Simulation summary

r2SCAN+rVV10 predicts that orthorhombic GdDyS2Cl2 (#25) has a unit cell volume (6 atoms) of 160.0 Å³ and a volume per atom of 26.66 Å³.
rigid-ion Morse (force field) predicts that trigonal MgZn5O6 (#157) has a conventional cell volume of 140.4 Å³ and a number of formula units Z of 1.
GGA-PBEsol gives cubic Ca3IrO6 (#225) (remark: doubtful) a conventional cell volume (Z = 4) of 533.6 Å³.
r²SCAN gives cotunnite SrF2 a unit cell volume (12 atoms) of 176.2 Å³.
r²SCAN predicts that tetragonal TaV2Si (#131) has a volume of the conventional unit cell (8 atoms) of 114.0 Å³.
GGA-PBEsol predicts that monoclinic CuAl7 (#12) has a unit cell volume (16 atoms) of 247.2 Å³.
GGA-PBEsol predicts that rhombohedral MgZnSe2 (#166) has a unit cell volume (hexagonal axes) of 231.8 Å³ and a number of formula units Z of 3.
mBEEF gives tetragonal Yb2PdPtSb2 (#115) a unit cell volume of 137.6 Å³ and a number of formula units Z of 1.
r2SCAN+D3(BJ) predicts that monoclinic Sr6AgN (#12) has a cell volume V (16 atoms) of 627.9 Å³.
GGA-PBEsol predicts that 3R-CuAlO2 has a cell volume (hexagonal axes) of 119.1 Å³, a number of formula units Z of 3 and a volume per atom of 9.927 Å³.
r²SCAN gives tetragonal La2Rh5P2 (#123) a volume of the unit cell of 158.0 Å³ and a number of formula units Z of 1.
HSE06 predicts that orthorhombic BaSm2CuO5 (#62) has a cell volume of 519.1 Å³ and a number of atoms in the cell of 36.
r2SCANh predicts that Sr2CdSeO6 (Fm-3m) has a cell volume V of 508.6 Å³ and a number of atoms in the cell of 40.
r²SCAN gives rhombohedral KPO2NH (#148) a cell volume (hexagonal axes) of 1408 Å³, a number of atoms in the cell of 108 and a volume per atom of 13.04 Å³.
r²SCAN gives trigonal Ir2Ni (#164) a volume of the unit cell (Z = 1) of 39.53 Å³.
r²SCAN gives monoclinic InZrS3Cl (#11) a cell volume of 300.6 Å³, a number of atoms in the cell of 12 and a volume per atom of 25.05 Å³.